Within r2SCAN+rVV10, Br1 Cl2 Y1 [C2/m] is found to have a main component Vzz of the EFG tensor at Cl of -3.89 ×10²¹ V/m², an EFG asymmetry parameter η at the Cl site of 0.51, a magnitude of CQ(Cl) of 7.68 MHz and a frequency of the uppermost Cl NQR line of 4.00 MHz.

Cd1 Te3 Zn2 [Cc] was studied in evGW0@r2SCAN, where its calculated band gap equals 2.17 eV.

Within r2SCAN, Cr3 Cu2 S8 Sn1 [R-3m] (at 300 kelvin) is found to have a wavenumber below which vibrational modes carry 50% of the heat current of 40 cm⁻¹ and a wavenumber below which vibrational modes carry 90% of the heat current of 96 cm⁻¹.

Within HSE06, a neutral Se-on-S antisite defect (Se_S) in Cd2 Hg1 S2 Se1 [I-4m2] (30-atom host supercell) is found to have a calculated max. energy gap near EF of 1.258 eV and a calculated energy of the lowest unoccupied state relative to the highest occupied state of 1.258 eV.

ScGe2 [Cmcm] (+2.4% uniaxial strain along [001]) was studied in r2SCAN (remark: without LO-TO splitting), where its highest phonon wavenumber at q = 0 (without LO–TO splitting) equals 263 cm⁻¹.

Within r2SCAN, C2 Mo1 Sc2 [C2/c] is found to have a L* (CIELAB colour) of 65, a CIELAB a* of 6, a b* coordinate in CIELAB colour space of -4 and a metric chroma C*ab of 7.

Within r2SCAN+rVV10, Fr2 Se8 U3 [C2/m] is found to have a calculated band gap of 0.12 eV.

Cd2 Ru1 Zn4 [I4/mmm] was studied in MACE-MPA-0 (machine-learned potential), where its isotropic shear modulus μ (Hill approximation) equals 45.64 GPa, its E_Hill equals 117.4 GPa, its C11 equals 171.1 GPa, its C12 equals 35.83 GPa, its C13 equals 69.78 GPa and its C33 equals 130.7 GPa.

Au2 La1 O4 [C2/c] was studied in r2SCAN, where its V/N equals 14.1 Å³ per atom.

Within r2SCAN+rVV10, Tl2SrSiO4 [Pmn21] is found to have a V/N of 18.9 Å³ per atom.

P-4m2 HgCdTe2(001) [zincblende (100)] on P-3m1 SrMg2Sb2(10-11) was studied in r2SCAN+rVV10, where its work of separation W_sep equals 0.507 J m-2, its shortest nearest-neighbour distance across the interface equals 2.81 Å and its interface dipole Δ equals 0.787 eV.

ordered Hf0.5Ti0.5N [R-3m] was studied in PBEsol with spin–orbit coupling, where its ωp equals 7.2 eV, its root-mean-square Fermi velocity equals 0.74 ×10⁶ m/s, its logarithmic average phonon frequency ω_log equals 30 meV, its λ-weighted rms phonon frequency √⟨ω²⟩ equals 40 meV, its λ⟨(ħω)²⟩ equals 1100 meV² and its median phonon energy weighted by α²F(ω)/ω equals 27 meV.